[r2SCAN+U] FeInNpO6 [P42nm]: net moment per formula unit = 6.00 μB
[r2SCAN] rhombohedral Ba₂La₂TiTa₂O₁₂ [R-3]: net moment per formula unit = 0.00 μB
[SOGGA11] orthorhombic CoC₄N₂H₄I₂ [Cmmm] (remark: another spin order may be lower): net moment per formula unit = 1.00 μB
[r2SCAN] rhombohedral Ba₂ZrPoO₆ [R-3]: net moment per formula unit = 0.00 μB
[r2SCANh] orthorhombic MgBeH₄ [Cmcm]: net moment per formula unit = 0.00 μB
[r2SCAN+rVV10] tetragonal NdZnSb₂ [P4/nmm] (remark: 4f moments left out): net moment per formula unit = 0.00 μB
[r2SCAN+rVV10] tetragonal Fe₄Co [I4/mmm]: net moment per formula unit = 12.26 μB
[r2SCAN] PdTi5Te10 [Cm]: net moment per formula unit = 0.00 μB
[r2SCAN] triclinic La₇NdBi₇IO₃₂ [P1] (remark: 4f moments left out): net moment per formula unit = 0.00 μB
[r2SCAN+D4] triclinic SiNH₂Cl₆ [P1]: net moment per formula unit = 0.00 μB
[r2SCAN] tetragonal cadmium sulphate (CdSO₄) [I-4]: net moment per formula unit = 0.00 μB
[r2SCAN+U] orthorhombic CuMnSiO₄ [F222]: net moment per formula unit = 0.00 μB